| formula | space group | functional | remark | result |
|---|---|---|---|---|
| Nb2VScO8 | C222 | DFT-r2SCAN | - | unit cell volume 304.7 Å³; number of formula units Z 2 |
| BeAg2I4 | I-42m | r²SCAN+rVV10 | - | volume of the unit cell 474.5 Å³; number of formula units Z 2 |
| ScZnGaAl | Pmmm | r²SCAN+SOC | - | volume of the unit cell (Z = 1) 66.24 Å³; volume per atom 16.56 Å³ |
| Ag2SrGeS4 | I222 | DFT-r2SCAN | - | cell volume V 361.8 Å³; number of formula units Z 2 |
| HfN | P6_3/mmc | DFT (LDA) | doubtful | volume of the conventional unit cell 44.60 Å³; number of formula units Z 2 |
| ZnPdAu6 | I4/mmm | DFT-HSE06 | - | conventional cell volume 269.0 Å³; number of atoms in the cell 16 |
| NiIr5Mg2B2 | P4/mbm | DFT-PBE | - | volume of the conventional unit cell 257.6 Å³; number of formula units Z 2; volume per atom 12.88 Å³ |
| AuBa2P | R-3m | DFT-HSE06 | - | conventional cell volume (hexagonal axes, Z = 3) 451.3 Å³; volume per atom 37.61 Å³ |
| ZrY2GeSe6 | Cm | r²SCAN+rVV10 | - | unit cell volume (160 atoms) 4258 Å³ |
| Sn4AuCo2 | R-3m | PET-OMat-S (machine-learned potential) | - | unit cell volume (hexagonal axes, 21 atoms) 418.6 Å³; volume per atom 19.93 Å³ |
| V4LiS8 | P6_3/mmc | DFT-PBEsol | - | volume of the unit cell 431.3 Å³; number of formula units Z 2; volume per atom 16.59 Å³ |
| Bi8Ni7FeY8 | F-43m | DFT-r2SCAN | - | unit cell volume (96 atoms) 2170 Å³ |
| stishovite (SiO2) | - | DFT-r2SCAN | - | unit cell volume (6 atoms) 46.75 Å³ |
| CuSbSe2 | R3m | SevenNet-0 (machine-learned potential) | - | unit cell volume (hexagonal axes, 12 atoms) 324.9 Å³; volume per atom 27.07 Å³ |
| AgCu3PO2 | P1 | r²SCAN+rVV10 | - | volume of the conventional unit cell 980.2 Å³; number of formula units Z 11; volume per atom 12.73 Å³ |
| InAuNi4 | C2/m | vdW-DF-C09 | - | cell volume 157.7 Å³; number of formula units Z 2; volume per atom 13.14 Å³ |